Tl2HgCdInTa3O14 (C2/c), (11-1) surface / band alignment in G0W0 (on r²SCAN's bands) (remark: from the mean of two faces 0.4 eV apart) / surface ionization energy (G0W0) 8.58 eV